compound, symmetry, theory, result
BaNiC2, Amm2, r2SCAN, unit cell volume (Z = 2) 125.9 Å³
VHg, P21/m, AM05, unit cell volume 68.66 Å³; number of atoms in the cell 4